DFT results

When rhombohedral BaTiO3 in R3m is calculated with Meep, on r2SCAN with the gap of HSE06, the WGP extinction ratio at 193 nm is 22.0 dB and the optical transmission through the wire-grid polarizer (WGP) at 193 nm is 28 %. When tetragonal Sr4Al2TaNbO12 in P4/mmm, #123 is calculated with Meep, on r2SCAN with the gap of HSE06, the WGP extinction ratio at 193 nm is 38.1 dB and the optical transmission through the wire-grid polarizer (WGP) at 193 nm is 26 %.